Calculated properties

zirconium silicate (P-4m2) was studied in MACE-MPA-0 (machine-learned potential), where its volume of the unit cell equals 63.75 Å³ and its number of atoms in the cell equals 6.

monoclinic tungsten dioxide was studied in r2SCAN+D3, where its unit-cell volume (12 atoms) equals 132.4 Å³ and its volume per atom equals 11.03 Å³.

Within PET-OMat-S (machine-learned potential), Zn2STe (P3m1) is found to have a cell volume of 99.24 Å³ and a number of formula units Z of 1.

Li2MnV3O8 (R3m) was studied in SevenNet-l3i5 (machine-learned potential), where its unit cell volume (hexagonal axes, 42 atoms) equals 456.8 Å³.

Within PBEsol, ScInN2 (P4/mmm) is found to have a unit-cell volume (4 atoms) of 47.51 Å³.

SiBPO6 (P1) was studied in PBE, where its unit cell volume equals 98.82 Å³ and its number of formula units Z equals 1.

GeSiO4 (P3_121) was studied in r2SCAN+rVV10, where its volume of the conventional unit cell equals 228.2 Å³, its number of formula units Z equals 3 and its volume per atom equals 12.68 Å³.

Zr5Sn3 (P6_3/mcm) was studied in PBEsol, where its cell volume equals 352.0 Å³ and its number of atoms in the cell equals 16.